First-principles data

With r2SCAN meta-GGA, we obtain for hexagonal ZnMn3N2 [P63/mmc] a mean Bader charge on zinc atoms of -0.29 e, a mean Bader charge on manganese atoms of 1.13 e and a mean Bader charge on nitrogen atoms of -1.55 e.
Calculations on hexagonal Ba5As3 [P63/mcm] with r²SCAN+rVV10 yield a mean Bader charge on barium atoms of 1.18 e and a mean Bader charge on arsenic atoms of -1.87 e.
With r²SCAN+rVV10, we obtain for tetragonal AcTaS4 [I41/amd] a mean Bader charge on actinium atoms of 2.14 e, a mean Bader charge on tantalum atoms of 2.12 e and a mean Bader charge on sulfur atoms of -1.06 e.
With r2SCAN meta-GGA, we obtain for trigonal BaBi(PO4)2 [P-3] a mean Bader charge on barium atoms of 1.72 e, a mean Bader charge on bismuth atoms of 2.34 e, a mean Bader charge on phosphorus atoms of 3.86 e and a mean Bader charge on oxygen atoms of -1.47 e.
With r2SCAN meta-GGA, we obtain for orthorhombic Na2AgRhF8 [Cmmm] a mean Bader charge on sodium atoms of 0.91 e, a mean Bader charge on silver atoms of 1.25 e, a mean Bader charge on rhodium atoms of 2.05 e and a mean Bader charge on fluorine atoms of -0.64 e.